TiZr₅ (C2/m, monoclinic) by PET-OMat-S (machine-learned potential) (remark: without LO-TO splitting) -> ω_max(Γ) 165 cm-1
Tb6IrBr10 (P-1) by r²SCAN+rVV10 -> single-crystal elastic constant C11 50.0 GPa, single-crystal elastic constant C12 10.7 GPa, single-crystal elastic constant C13 9.1 GPa, single-crystal elastic constant C22 48.3 GPa, single-crystal elastic constant C23 15.1 GPa, single-crystal elastic constant C33 42.4 GPa